First-principles data

1:2 ordered perovskite Ba3MgNb2O9, neutral missing Mg atom (VMg), Mg-rich regime
functional: DFT (r2SCAN)
defect formation energy without geometry optimisation: 10.88 eV
change in total magnetization: 0.0 μB